## Y2MgAl (space group Fm-3m)
r2SCAN results
energy above the convex hull: 0.0 meV atom⁻¹
energy of cohesion: 3.70 eV/atom
D(EF): 0.55 per eV per atom
band value of the electronic specific heat coefficient: 5.16 mJ/(mol K²)
crystal density: 3.80 g cm⁻³